## HfTe₅(010) deposited on FeAl₆(001)
r2SCAN+rVV10 results
work of separation: 0.905 J/m²
shortest distance across: 2.53 Å
contact potential: 0.432 eV

## NdNbO₄(221̄) deposited on YOF(0001)
r2SCAN+rVV10 results
work of separation: 1.43 J/m²
shortest distance across: 2.08 Å
interface dipole: 0.578 eV